At the DFT (r2SCAN) level, Th3Ni4In13 (Pm-3n, cubic) shows an energy width of the hyperbolic regime of 0.00 eV, a chroma C* of 3, a perceptual lightness L* of 81, an a* of 2, a CIELAB yellow-blue coordinate b* of 1 and a smallest eigenvalue of the plasma frequency tensor of 2.26 eV.

According to DFT (r2SCAN), Ba3Ag8 (P-6m2, hexagonal) has an energy width of the hyperbolic regime of 0.00 eV, a chroma C* of 4, a perceptual lightness L* of 81, an a* of -2, a CIELAB yellow-blue coordinate b* of 3 and a smallest eigenvalue of the plasma frequency tensor of 2.82 eV.

At the DFT (r2SCAN) level, HfCu6Al6 (Immm) shows an energy width of the hyperbolic regime of 0.00 eV, a chroma C* of 2, a perceptual lightness L* of 80, an a* of 1, a CIELAB yellow-blue coordinate b* of 2 and a smallest eigenvalue of the plasma frequency tensor of 4.74 eV.

According to DFT (r2SCAN), Nd2Ga2Ge (Cmcm, orthorhombic) has an energy width of the hyperbolic regime of 0.00 eV, a chroma C* of 3, a perceptual lightness L* of 73, an a* of 0.00, a CIELAB yellow-blue coordinate b* of -3 and a smallest eigenvalue of the plasma frequency tensor of 1.20 eV.

According to r2SCAN+rVV10, Sc4As3Te (Cmmm) has an energy width of the hyperbolic regime of 0.00 eV, a chroma C* of 2, a perceptual lightness L* of 67, an a* of 0.00, a CIELAB yellow-blue coordinate b* of -2 and a smallest eigenvalue of the plasma frequency tensor of 3.48 eV.

According to DFT (r2SCAN), Zr5GeSb3 (P6_3/mcm, hexagonal) has an energy width of the hyperbolic regime of 0.00 eV, a chroma C* of 7, a perceptual lightness L* of 76, an a* of 3, a CIELAB yellow-blue coordinate b* of 6 and a smallest eigenvalue of the plasma frequency tensor of 2.47 eV.

At the DFT (r2SCAN) level, Sr2NiSi (P21/m) shows an energy width of the hyperbolic regime of 0.49 eV, a chroma C* of 4, a perceptual lightness L* of 66.8, an a* of -3, a CIELAB yellow-blue coordinate b* of 1 and a smallest eigenvalue of the plasma frequency tensor of 0.93 eV.

At the r2SCAN+rVV10 level, Ir7Pt (Fm-3m, cubic) shows an energy width of the hyperbolic regime of 0.00 eV, a chroma C* of 1, a perceptual lightness L* of 89, an a* of 1, a CIELAB yellow-blue coordinate b* of 0.0 and a smallest eigenvalue of the plasma frequency tensor of 9.36 eV.

According to DFT (r2SCAN), DyMgPd (P-62m, hexagonal) has an energy width of the hyperbolic regime of 0.00 eV, a chroma C* of 13, a perceptual lightness L* of 82, an a* of -4, a CIELAB yellow-blue coordinate b* of 12 and a smallest eigenvalue of the plasma frequency tensor of 2.93 eV.

At the DFT (r2SCAN) level, 2H-TaTe2 shows an energy width of the hyperbolic regime of 0.11 eV, a chroma C* of 2, a perceptual lightness L* of 66, an a* of -1, a CIELAB yellow-blue coordinate b* of -2 and a smallest eigenvalue of the plasma frequency tensor of 1.42 eV.

According to r2SCAN+rVV10, Fe7Co (Im-3m, cubic) has an energy width of the hyperbolic regime of 0.00 eV, a chroma C* of 1, a perceptual lightness L* of 77, an a* of 1, a CIELAB yellow-blue coordinate b* of 0.0 and a smallest eigenvalue of the plasma frequency tensor of 6.21 eV.